Task: estimate the r²SCAN+U+rVV10 result for Li2CoO3 (C2/m).
Answer: mass density 4.25 g/cm^3 and energy relative to competing phases -11 meV atom⁻¹

Task: estimate the PBE result for Ta3PtB4 (P-6m2).
Answer: mass density 14.39 g/cm^3, energy relative to competing phases 67 meV atom⁻¹, cohesive energy (E_coh) 7.54 eV per atom and density of states at the Fermi energy 0.42 per eV per atom

Q: What does r²SCAN give for ZrOs2 (Fd-3m) (non-spin-polarized)?
A: The mass density is 15.57 g/cm^3, the cohesive energy (E_coh) is 7.68 eV per atom and the density of states at the Fermi energy is 0.937 per eV per atom.

Q: What does r²SCAN give for antiperovskite Lu3InN?
A: The mass density is 10.67 g/cm^3, the energy relative to competing phases is -61 meV atom⁻¹ and the density of states at the Fermi energy is 0.38 per eV per atom.

Q: What does r²SCAN give for Lu3Ru9Si2B4 (P6/mmm)?
A: The mass density is 10.25 g/cm^3, the cohesive energy (E_coh) is 6.32 eV per atom and the density of states at the Fermi energy is 0.75 per eV per atom.

Task: estimate the r²SCAN result for RbAuSe (Pmma).
Answer: mass density 6.16 g/cm^3, energy relative to competing phases 9 meV atom⁻¹ and cohesive energy (E_coh) 3.08 eV per atom

Task: estimate the r²SCAN+rVV10 result for Li2Mn5As4 (I-42m).
Answer: mass density 4.62 g/cm^3, energy relative to competing phases 11 meV atom⁻¹ and cohesive energy (E_coh) 3.54 eV per atom

Q: What does r²SCAN+U give for K2MnPdCl6 (P21/m)?
A: The mass density is 3.09 g/cm^3 and the energy relative to competing phases is 27 meV atom⁻¹.

Task: estimate the r²SCAN+rVV10 result for Fr2CeI4Br2 (I4/mmm).
Answer: mass density 5.28 g/cm^3 and energy relative to competing phases 5 meV atom⁻¹

Q: What does r²SCAN give for SrSnS3 (Pnma)?
A: The mass density is 4.37 g/cm^3, the energy relative to competing phases is 4 meV atom⁻¹ and the cohesive energy (E_coh) is 4.08 eV per atom.

Q: What does r²SCAN+U give for AgMoF8 (P63)?
A: The mass density is 3.42 g/cm^3 and the energy relative to competing phases is 98 meV atom⁻¹.

Task: estimate the r²SCAN result for SrGeN2 (I-42d).
Answer: mass density 5.45 g/cm^3, energy relative to competing phases 23 meV atom⁻¹ and cohesive energy (E_coh) 4.52 eV per atom